Computed values

formula  space group  functional  remark  result
AlGe$_2$O$_{12}$Sn$_2$Ta  Cmm2, #35  DFT (r2SCAN)  -  conventional cell volume (Z = 2) 379.4 Å³
ordered Sn$_{0.5}$Ge$_{0.2}$Si$_{0.3}$  R3m, #160  hybrid DFT (HSE06)  -  unit cell volume (hexagonal axes, 30 atoms) 835.7 Å³; volume per atom 27.86 Å³
Fe$_2$MnSi  Fm$\bar{3}$m, #225  DFT (r2SCAN)  not the ground state; doubtful  volume of the conventional unit cell (16 atoms) 175.7 Å³
Fe2GaC  P-6m2  PET-OMat-S (machine-learned potential)  -  cell volume (Z = 2) 85.68 Å³
gadolinium orthoaluminate (GdAlO$_3$)  P3m1, #156  rigid-ion Morse (force field)  doubtful: it relaxed to a cell whose proportions differ from the given one's by over 8%  volume of the conventional unit cell 59.59 Å³; number of formula units Z 1
BaHgS$_2$  Pmc2$_1$, #26  hybrid DFT (HSE06)  -  unit-cell volume (16 atoms) 453.3 Å³
Ni$_8$Ti$_3$Zr$_5$  I4/mmm, #139  DFT-PBEsol  -  unit cell volume 475.0 Å³; number of formula units Z 2
LaO$_6$ScW  P312, #149  DFT-PBEsol  -  unit-cell volume 123.6 Å³; number of formula units Z 1
CaMgP$_2$SeTe$_5$  P1, #1  MACE-MPA-0+D3(BJ) (machine-learned potential)  -  unit cell volume (Z = 1) 291.0 Å³
AsLi$_4$Na$_2$Sb  I4$_1$/amd, #141  hybrid DFT (HSE06)  -  unit cell volume 576.0 Å³; number of formula units Z 4; volume per atom 18.00 Å³
Ba3SrSi8  Cmmm  PET-OMAD-S (machine-learned potential)  -  volume of the conventional unit cell (24 atoms) 575.0 Å³; volume per atom 23.96 Å³
GeMg$_2$O$_6$Si  R3, #146  rigid-ion Morse (force field)  -  unit cell volume (hexagonal axes) 287.4 Å³; number of formula units Z 3
O$_{10}$Si$_3$Sr$_4$  I4/mmm, #139  SevenNet-0 (machine-learned potential)  -  cell volume 373.9 Å³; number of formula units Z 2
diindium trioxide (In$_2$O$_3$)  C2/m, #12  revPBE  -  unit cell volume (Z = 4) 280.2 Å³; volume per atom 14.01 Å³
B$_3$GaN$_4$  C2/m, #12  rev-vdW-DF2  -  volume of the unit cell (32 atoms) 321.3 Å³
Bi$_2$O$_4$Pd  P4/ncc, #130  r²SCAN+rVV10  -  conventional cell volume (28 atoms) 433.7 Å³
Hg$_2$MgS$_6$Zn$_3$  P3m1, #156  DFT-PBEsol  -  unit cell volume 260.4 Å³; number of atoms in the cell 12; volume per atom 21.70 Å³
Ga2CS  I-42d  PBEsol+D3(BJ)  -  conventional cell volume (Z = 4) 249.6 Å³; volume per atom 15.60 Å³
KLuHfSe4  P2/m  DFT (r2SCAN)  -  unit cell volume 213.2 Å³; number of atoms in the cell 7
Mg3Ga2Si3N8  P-4  r²SCAN+rVV10  -  unit cell volume (Z = 1) 171.0 Å³
AlC$_3$Ta$_4$  P6$_3$/mmc, #194  vdW-DF-cx  -  unit-cell volume (Z = 2) 202.9 Å³
Ba$_2$Bi$_2$Sn  Immm, #71  SevenNet-0 (machine-learned potential)  -  unit cell volume 394.1 Å³; number of formula units Z 2
ReMoO6  P21/m  DFT-PBE  -  cell volume V (Z = 2) 221.5 Å³
AsPSr$_2$Zn  P2$_1$/m, #11  r²SCAN+rVV10  -  volume of the unit cell (10 atoms) 274.0 Å³; volume per atom 27.40 Å³
ordered SnSr$_{0.5}$Ca$_{0.5}$Nb$_2$O$_6$  I4/mmm, #139  DFT (LDA)  -  conventional cell volume 508.1 Å³; number of atoms in the cell 40
titanium(IV) telluride (TiTe$_2$)  Pbcn, #60  DFT (r2SCAN)  -  cell volume V (Z = 4) 331.4 Å³
Sc3NiZn2  P-3m1  DFT (r2SCAN)  -  cell volume V 105.0 Å³; number of formula units Z 1
Rh2As2SeS  Pm  DFT (r2SCAN)  -  unit cell volume 105.4 Å³; number of formula units Z 1
Ga$_3$Rh$_4$Sc  R$\bar{3}$m, #166  DFT-PBEsol  -  cell volume V (hexagonal axes, Z = 3) 335.2 Å³
HfNa$_2$Rb$_2$Te$_4$  C222, #21  DFT (LDA)  -  volume of the conventional unit cell 683.4 Å³; number of atoms in the cell 18
copper monoxide (CuO)  P4$_2$/mmc, #131  DFT-PBE  -  volume of the conventional unit cell 45.32 Å³; number of formula units Z 2
BiAs7Se12  Pm  rVV10  -  volume of the unit cell (Z = 1) 527.7 Å³